| formula | space group | method | result |
|---|---|---|---|
| Hf2ZnN | Cmcm | PET-OMat-S (machine-learned potential) | unit-cell volume 242.3 Å³; number of atoms in the cell 16; volume per atom 15.15 Å³ |
| pyrite-type platinum diantimonide | - | PBEsol | unit-cell volume (12 atoms) 269.5 Å³; volume per atom 22.46 Å³ |